Calculated properties

formula; space group; theory; result
Cs2PtF4Cl2; I4/mmm; N12; "cell volume V 433.2 Å³; number of formula units Z 2; volume per atom 24.06 Å³"
Ti2CAs; R-3m; AM05; conventional cell volume (hexagonal axes, Z = 3) 157.0 Å³
NiAuSn4; P4/mmm; PET-OMat-S (machine-learned potential); "unit-cell volume 141.0 Å³; number of atoms in the cell 6"
orthorhombic CuTa; No. 62; PET-OMat-S (machine-learned potential); unit-cell volume (Z = 4) 121.1 Å³
cubic GeTe; -; PBEsol; "unit-cell volume 209.5 Å³; number of formula units Z 4"
antiperovskite Sc3BIn; -; PBE; "volume of the unit cell 103.1 Å³; number of atoms in the cell 5"
tetragonal Cu3Ti; No. 123; r²SCAN; "unit cell volume 50.80 Å³; number of atoms in the cell 4; volume per atom 12.70 Å³"
rhombohedral GaTlF6; No. 148; WC; unit-cell volume (hexagonal axes, Z = 3) 313.4 Å³